r²SCAN gives monoclinic Si₃N₄ (C2/m, #12) a volume of the unit cell (Z = 16) of 1243 Å³.
GGA-PBEsol predicts that orthorhombic InAlBP₃ (Pmn2₁, #31) has a volume of the unit cell of 221.0 Å³, a number of formula units Z of 2 and a volume per atom of 18.42 Å³.
r²SCAN+rVV10 gives CsDyS2 (P63/mmc) a volume of the unit cell (Z = 2) of 227.8 Å³ and a volume per atom of 28.47 Å³.
rev-vdW-DF2 predicts that Pt4Mg3In5 (P-43m) has a volume of the unit cell (Z = 1) of 262.8 Å³.
r²SCAN predicts that monoclinic NaVO₃ (Cc, #9) has a volume of the unit cell of 220.0 Å³, a number of formula units Z of 4 and a volume per atom of 11.00 Å³.
r²SCAN gives Pt2CuGe (Cmmm) a volume of the unit cell (Z = 2) of 114.4 Å³.
r²SCAN predicts that tetragonal RbLiCu₂S₃ (P4₂/mmc, #131) has a volume of the unit cell of 278.7 Å³ and a number of atoms in the cell of 14.
r²SCAN predicts that cubic V₆AlGe (Pm3̄, #200) has a volume of the unit cell of 107.8 Å³, a number of formula units Z of 1 and a volume per atom of 13.47 Å³.
PET-OMat-S (machine-learned potential) predicts that monoclinic ScRh₄In₃ (C2/m, #12) has a volume of the unit cell (16 atoms) of 269.5 Å³ and a volume per atom of 16.84 Å³.
rVV10 predicts that monoclinic Te₄Sb₃AsI₄ (Cm, #8) has a volume of the unit cell of 886.9 Å³ and a number of formula units Z of 2.
GGA-PBEsol gives tetragonal LaInN (P4/nmm, #129) a volume of the unit cell (Z = 2) of 149.1 Å³.
HSE06 predicts that tetragonal LaNbO₄ has a volume of the unit cell of 338.4 Å³ and a number of atoms in the cell of 24.
r²SCAN+rVV10 gives trigonal SnIr₂O₆ (P3̄1m, #162) a volume of the unit cell (Z = 1) of 99.72 Å³.
PET-OMat-S (machine-learned potential) predicts that tetragonal HfV₄N₅ (I4/m, #87) has a volume of the unit cell (Z = 2) of 191.3 Å³ and a volume per atom of 9.565 Å³.
r²SCAN predicts that monoclinic NaSbS₂ (P2/c, #13) has a volume of the unit cell (Z = 2) of 190.5 Å³.
r²SCAN+SOC gives tetragonal RhPt₂Al₃ (P4/mmm, #123) a volume of the unit cell of 83.98 Å³, a number of atoms in the cell of 6 and a volume per atom of 14.00 Å³.
r²SCAN predicts that tetragonal Ta₂VNi (P4/mmm, #123) has a volume of the unit cell (4 atoms) of 59.56 Å³.
MACE-MPA-0+D3(BJ) (machine-learned potential) predicts that half-Heusler LiInSi has a volume of the unit cell of 233.9 Å³ and a number of formula units Z of 4.
PET-OMat-S (machine-learned potential) gives orthorhombic CoCuInBi (Pmc2₁, #26) a volume of the unit cell (8 atoms) of 148.9 Å³.
Vashishta (force field) predicts that orthorhombic tridymite (SiO₂) (C222₁, #20) has a volume of the unit cell (Z = 8) of 344.9 Å³ and a volume per atom of 14.37 Å³.
PET-MAD-S 1.6+D3(BJ) (machine-learned potential) gives monoclinic Bi₂Sb₄S₄Te₅ (Cm, #8) a volume of the unit cell of 898.3 Å³ and a number of atoms in the cell of 30.
GGA-PBEsol predicts that monoclinic PbSi₅C₆ (Cm, #8) has a volume of the unit cell (Z = 2) of 274.9 Å³ and a volume per atom of 11.45 Å³.
r²SCAN gives tetragonal CaSi₂ a volume of the unit cell (Z = 4) of 245.8 Å³.
r²SCAN predicts that monoclinic Zr₃Ta₂O₁₁ (C2, #5) has a volume of the unit cell (32 atoms) of 453.1 Å³.
r²SCAN predicts that Ra2BaTiO5 (P4mm) has a volume of the unit cell of 157.5 Å³ and a number of atoms in the cell of 9.
r²SCAN gives rhombohedral Mg₄SnSe₅ (R3̄m, #166) a volume of the unit cell (hexagonal axes) of 655.8 Å³, a number of formula units Z of 3 and a volume per atom of 21.86 Å³.
GGA-PBEsol predicts that orthorhombic In₂Se (Cmcm, #63) has a volume of the unit cell of 310.7 Å³ and a number of formula units Z of 4.
PBEsol+D3 predicts that tetragonal Cs₃H₂F (I4/mmm, #139) has a volume of the unit cell of 335.3 Å³ and a number of atoms in the cell of 12.
GGA-PBE gives tetragonal BaCu₂Se₂ (I4/mmm, #139) a volume of the unit cell (Z = 2) of 218.8 Å³.
MACE-MPA-0 (machine-learned potential) gives hexagonal TaB₂ a volume of the unit cell (3 atoms) of 27.66 Å³ and a volume per atom of 9.221 Å³.
optB88-vdW gives tetragonal Sc₃Ni₂Zn (P4/mmm, #123) a volume of the unit cell (6 atoms) of 99.38 Å³ and a volume per atom of 16.56 Å³.
PET-MAD-S 1.6 (machine-learned potential) gives Cs2HfF4I2 (I4/mmm) a volume of the unit cell of 607.0 Å³, a number of atoms in the cell of 18 and a volume per atom of 33.72 Å³.